DFT results

1. o-HfO$_2$ (No. 29), $\mathrm{H_{i}}$–$\mathrm{Vac_{Hf}}$ complex: PBE0 (remark: the host may rearrange around v_Hf–H_i(+1); v_Hf(0) can rearrange into a lower defect; the host may rearrange around v_Hf(0); v_Hf can rearrange into a lower defect) binding energy (positive if they attract) (v_Hf(0) + H_i(+1) → v_Hf–H_i(+1)) 1.38 eV